First-principles data

BaLaGa$_{4}$ in P6/mmm, no. 191 | DFT (r2SCAN) | unit cell volume (6 atoms) 157.7 Å³ | volume per atom 26.28 Å³
Ba2EuO3Br in P4/nmm | DFT (r2SCAN) | unit cell volume (Z = 2) 307.0 Å³
PuFeH$_{4}$ in Cmcm, no. 63 | DFT (r2SCAN) | unit cell volume 212.9 Å³ | number of formula units Z 4
SiB2O5 in Pbam | DFT (r2SCAN) | unit cell volume 121.3 Å³ | number of formula units Z 2
Hf4CN2 in I4/mmm | PET-MAD-S 1.6 (machine-learned potential) | unit cell volume 189.3 Å³ | number of atoms in the cell 14
TaWTi2N4 in P3m1 | DFT (PBEsol) | unit cell volume 158.8 Å³ | number of atoms in the cell 16
Be2ZrF8 in P-42m | DFT (r2SCAN) | unit cell volume 131.9 Å³ | number of formula units Z 1
A15 Nb$_{3}$Pb in Pm$\bar{3}$n, no. 223 | BLYP | unit cell volume 162.0 Å³ | number of atoms in the cell 8 | volume per atom 20.25 Å³